Simulation summary

We ran HSE on the Sn_Ga–Zn_Ga complex in beta-gallium sesquioxide and found that its binding energy (positive if they attract) (Fermi level at the host's own trapped hole's level) is -0.29 eV, its binding energy (positive if they attract) (Fermi level at mid-gap) is 0.48 eV, its binding energy (positive if they attract) (Fermi level at the conduction band's bottom) is 0.48 eV and its binding energy (positive if they attract) (between neutral defects) is 3.69 eV.

We ran PET-MAD-S 1.6 (machine-learned potential) on a (112̄0) slab of hexagonal scandium polonide (ScPo) in No. 194 (4.0 Å thick film) and found that its surface energy is 0.38 J/m2.

When rhombohedral Mg₂Zr₂C in No. 166 is calculated with r²SCAN, the interband ε2 (0.5 eV) is 28, the interband ε2 (0.75 eV) is 50, the interband ε2 (1 eV) is 42, the interband ε2 (1.25 eV) is 48, the interband ε2 (1.5 eV) is 42 and the interband ε2 (2 eV) is 18.

When tetragonal Ag₆GaSb in No. 123 is calculated with r²SCAN, the mean Bader charge (Ag) is -0.04 e, the mean Bader charge (Ga) is 0.27 e and the mean Bader charge (Sb) is -0.05 e.